| crystal | symmetry | method | remark | net magnetic moment [μB/formula unit] |
|---|---|---|---|---|
| barium zinc gallium silicide Ba₃Zn₂Ga₃Si | P6̄m2, no. 187 | r²SCAN | - | 0.00 |
| La-Ir-Ga compound LaIr₂Ga₃ | Cmcm, no. 63 | r²SCAN | - | 0.00 |
| Ti-Zn-Al compound Ti₂Zn₃Al₃ | Pmmm, no. 47 | GGA-PBEsol | - | 0.00 |
| uranium boride UB₆ | Pm3̄m, no. 221 | GGA-PBE | - | 0.00 |
| Co-Ga-Al compound CoGaAl₂ | P4₂/mnm, no. 136 | GGA-PBE | - | 0.00 |
| bismuth vanadium oxide Bi₅V₂O₁₂ | C2, no. 5 | r2SCAN+U | - | 0.00 |
| O3-NaVS2 | R-3m | GGA-PBE | not the ground state | 2.00 |
| cesium sodium actinium oxide CsNaAc₂O₄ | P3m1, no. 156 | r²SCAN | - | 0.00 |
| Nb3W(PO4)6 | R3 | r2SCAN+U | - | 3.00 |
| Mn-Ni compound MnNi₃ | R3̄m, no. 166 | r2SCAN+rVV10 | - | 5.50 |
| calcium cobalt titanium oxide CaCoTi₂O₆ | R3, no. 146 | r2SCAN+U | - | 0.00 |
| LiGeSe | P3̄m1, no. 164 | GGA-PBEsol | - | 0.00 |
| calcium chromium molybdenum oxide CaCrMoO₆ | Cm, no. 8 | BLYP | another spin order may be lower | 1.99 |
| actinium osmium sulfide Ac₅OsS₄ | C2/m, no. 12 | r²SCAN | - | 0.00 |
| strontium zirconium fluoride SrZrF₆ | P4₂/m, no. 84 | r²SCAN | - | 0.00 |
| copper scandium selenide CuScSe₂ | P3m1, no. 156 | r²SCAN | - | 0.00 |
| calcium vanadium iron oxide Ca₂VFeO₅ | Cc, no. 9 | PBE+U | - | 0.00 |
| rubidium potassium telluride RbKTe₂ | P6̄m2, no. 187 | r²SCAN | - | 0.00 |
| SrCa(O₂)₂ | C2, no. 5 | r²SCAN | - | 0.00 |
| Be₃AlAsTe₃ | Pmn2₁, no. 31 | HSEsol | - | 0.00 |
| MnTaO₃F₃ | R3, no. 146 | r2SCAN+U | - | 0.00 |
| Gd-In-Al compound GdInAl₂ | P4/mmm, no. 123 | PBEsol+SOC | another spin order may be lower | 6.90 |
| rubidium calcium chloride RbCaCl₃ | Pnma, no. 62 | GGA-PBE | - | 0.00 |
| yttrium titanium phosphide YTiP | P4/nmm, no. 129 | r²SCAN | - | 0.55 |